Calculations on Mg2SnGeAs2P2 (C2) with PBEsol yield an E_f of -0.3 eV/atom.
Calculations on BaCuBSe3 (C2/m) with HSE06 (remark: doubtful: it includes the strain energy of another functional's geometry) yield an E_f of -0.9 eV/atom.
With r2SCAN, we obtain for tetragonal Ti4ScN5 (I4/m, No. 87) an E_f of -2.0 eV/atom.
Calculations on monoclinic TiZr2C3 (C2/m, No. 12) with r2SCAN yield an E_f of -0.9 eV/atom.
Calculations on monoclinic AlPd2Sr2 (C2/c, No. 15) with r2SCAN yield an E_f of -0.7 eV/atom.
Calculations on hexagonal ZrHfCSe (P63mc, No. 186) with rev-vdW-DF2 (remark: doubtful: it includes the strain energy of another functional's geometry) yield an E_f of -1.3 eV/atom.
With SCAN+rVV10, we obtain for monoclinic Pd2YLaO5 (Pm, No. 6) an E_f of -2.5 eV/atom.
With optB88-vdW, we obtain for orthorhombic VWS4 (Cmm2, No. 35) an E_f of -1.1 eV/atom.
Calculations on La2AgAu (R3m) with WC yield an E_f of -0.2 eV/atom.
Calculations on orthorhombic Ge3Si7 (Imm2, No. 44) with OFR2 yield an E_f of 0.0 eV/atom.
Calculations on SrMgAg5 (I-4m2) with HSE06 yield an E_f of -0.2 eV/atom.
With r2SCAN, we obtain for hexagonal NiMnP (P-62m, No. 189) an E_f of -0.6 eV/atom.